Sc6Sb2P (P-62m), neutral interstitial scandium, 27-atom cell by vdW-DF3-opt1 → D(E) averaged from about 0.4 eV below to about 0.4 eV above EF 1.003 states/eV per atom
LiSr4B3N6 (Im-3m) by DFT-r2SCAN → principal EFG component Vzz at the Li site 0.00 ×10²¹ V/m², principal EFG component Vzz at the Sr site -8.07 ×10²¹ V/m², asymmetry parameter η of the Sr EFG tensor 0.00, magnitude of CQ(Sr) 59.5 MHz, highest Sr NQR frequency 9.92 MHz, principal EFG component Vzz at the B site -3.47 ×10²¹ V/m²
BaPoTeO6 (P312) by DFT-r2SCAN → valence-band separation Ev1 − Ev2 0.89 eV
Cu2AsPO7 (Cm) by r2SCAN and HSE06 → maximum polar LO phonon wavenumber 1212 cm-1
Li3Pr2(BO3)3 (P21/c) by r2SCAN shifted to the HSE06 gap → index of refraction for a-polarized light (589 nm) 1.74, index of refraction for b-polarized light (589 nm) 1.81, refractive index n for 589 nm light polarised normal to (001) 1.81
intermetallic Mn3Pt (P-4m2) by DFT-r2SCAN → L* 75, CIELAB a* (+ red, − green) 0.00, yellowness (b*) -2, C* value in CIELAB color space 2
Y8Ge3PSe4 (R-3m) by DFT-r2SCAN → occupied P 3p band center relative to the Fermi level -3.05 eV, Se 4p orbital occupancy per atom 4.7, occupied Se 4p band center relative to the Fermi level -4.39 eV
C7H7N3O3 (Pmn21) by r2SCAN+rVV10 → electron m* (∥ c) 4.6 m_e, electron effective mass along a 10 m_e, electron m* (∥ b) 10 m_e
(SnO2)0.66(MgO)0.25(SiO2)0.09 glass by r2SCAN+rVV10 (remark: a learned potential made the glass) → volumetric mass density 5.57 g/cm³
LiCa2C3H (P4/mbm), hydrogen monovacancy by r2SCAN with HSE06 band edges → 0–0 transition energy for hole capture starting from charge state -1 1.35 eV, Franck–Condon shift for hole capture at charge -1 0.42 eV, mean phonon energy of the q → q + 1 hole-capture transition with q = -1 63 meV, S (Huang–Rhys, lower bound) for h⁺ capture at q = -1 6.7, classical barrier ΔEb for non-radiative hole capture in the -1 charge state 0.51 eV, peak emission energy Eem for hole capture at charge -1 (if radiative) 0.93 eV
calcium magnesium vanadium fluoride CaMg2VF8 (Cmmm), at 600 K by r2SCAN+U → κph ∥ a 4.6 W/m·K, lattice thermal conductivity κl in the b direction 3.6 W/m·K, lattice thermal conductivity κl in the c direction 5.6 W/m·K
ErPtF7 (P21/c) by DFT-HSE06 (remark: 4f levels left out) → theoretical band gap 4.60 eV
sodium actinium neptunium sulfide Na4Ac3NpS8 (R-3m) by r2SCAN+rVV10 → hull distance 14 meV per atom, energy of cohesion 4.89 eV per atom, crystal density 5.03 g/cm³, spin-orbit-corrected formation energy per atom -2.020 eV per atom
Rb4Ge(P2S6)2 (C2/c) by r2SCAN+rVV10 → principal EFG component Vzz at the Ge site -3.53 ×10²¹ V/m², asymmetry parameter η of the Ge EFG tensor 0.53, magnitude of CQ(Ge) 16.7 MHz, highest Ge NQR frequency 2.72 MHz
zirconium niobium nitride ZrNbN (P4/nmm) by mBEEF → D(E) averaged from about 0.2 eV below to about 0.2 eV above EF 0.453 states/eV per atom
rubidium phosphide Rb2P3 (Fmmm), conduction electrons by r2SCAN with spin–orbit coupling (remark: The undoped crystal's own electrons and holes change the coefficient by 10 μV/K or more up to 10¹⁸ per cm³ at 900 K, and the second set's often at heavier doping and lower temperature too. Those values hang on the gap, and on giving electrons and holes the same relaxation time. r2SCAN usually makes a gap too narrow. HSE06 gives these bands a gap of 1.35 eV) → (PF/τ)_max (300 K) 5.0 ×10¹⁰ W/(m K² s), (PF/τ)_max (600 K) 13 ×10¹⁰ W/(m K² s), (PF/τ)_max (900 K) 22 ×10¹⁰ W/(m K² s)
Ta2Nb3Mo4 (P-3m1) by DFT-r2SCAN → ρλ along the worst axis 9.35 ×10⁻¹⁶ Ω m²
intermetallic Sc3Hf2TaRu6 (Cmmm) by SevenNet-l3i5 (machine-learned potential) → Voigt–Reuss–Hill shear modulus 54.24 GPa, E_VRH 148.7 GPa, isotropic Poisson ratio (VRH) 0.370, longitudinal wave velocity of the polycrystalline aggregate 4.955 km/s, transverse acoustic velocity vT in polycrystalline form 2.248 km/s, θD from elastic constants 296.4 K
intermetallic MgNi2In2 (P21/m) by DFT-r2SCAN → ħω_p (intraband, unscreened) 4.66 eV, unscreened plasma energy (minimum over polarisation directions) 4.04 eV, position of the lowest plasmon resonance 12.70 eV, total solar absorptance of an opaque surface 44 %, visible light transmittance of a 10 nm film 29 %, hyperbolic bandwidth 0.00 eV
potassium indium sulfide KInS2 (I-4m2) by PET-OMAD-S (machine-learned potential) → lowest q = 0 optical phonon frequency ν_opt (minus sign if imaginary) 74.69 cm-1, mean κ_lat (T = 300 K) 2.296 W/m·K, phonon thermal conductivity perpendicular to the c-axis at 300 K 3.008 W/m·K, lattice thermal conductivity κL along c at 300 K 0.870 W/m·K, mean phonon thermal conductivity κph at 300 K, excluding phonon-isotope scattering 2.309 W/m·K
Rb2CuBrF6 (I4/mmm) by DFT-r2SCAN → average Bader charge of Rb 0.93 e, average Bader charge of Cu 1.54 e, average Bader charge of Br 0.59 e, average Bader charge of F -0.66 e
Y4SiCBi (Cmcm) by DFT-r2SCAN (remark: metallic, and in good metals electrons carry most of the heat) → K/G 1.73, speed of longitudinal sound waves 4.79 km/s, transverse elastic wave velocity vt 2.73 km/s, Debye sound velocity vD 3.04 km/s, TD 309 K, minimum lattice thermal conductivity 0.67 W/m·K
magnesium iron ruthenium oxide Mg2FeRuO6 (R3) by r2SCAN+U and HSE06 (remark: signs depend on the cell's orientation) → piezoelectric modulus e11 -0.15 C m⁻², piezoelectric modulus e14 -0.02 C m⁻², piezoelectric modulus e15 1.09 C m⁻², piezoelectric modulus e22 0.43 C m⁻², piezoelectric modulus e31 0.23 C m⁻², piezoelectric modulus e33 1.23 C m⁻²
Pr(SO4)(OH) (P21/c) by DFT-r2SCAN → lattice vibrational free energy at 50 K 115 meV per atom, lattice vibrational free energy at 100 K 113 meV per atom, lattice vibrational free energy at 200 K 104 meV per atom, lattice vibrational free energy at 298 K 90 meV per atom, lattice vibrational free energy at 600 K 14 meV per atom, lattice vibrational free energy at 1000 K -135 meV per atom